First-principles data

Calculations on NaNi2Al2Ge2SbO12 in P-1 with r2SCAN+U yield a largest atom-resolved magnetic moment of 1.69 μB, a μ_0M of 0.00 T and an energy of the lowest non-ferromagnetic order relative to the ferromagnetic state of -2 meV per magnetic atom.